formula & space group & system & functional & remark & surface ionisation energy by DD-RSH-CAM [eV] & surface electron affinity by DD-RSH-CAM [eV] \\
\hline
ZnIn2GeN4 & I-42m & (110) slab & DD-RSH-CAM, as a correction to r2SCAN+rVV10 & from the mean of two faces 0.9 eV apart & 6.30 & 4.60 \\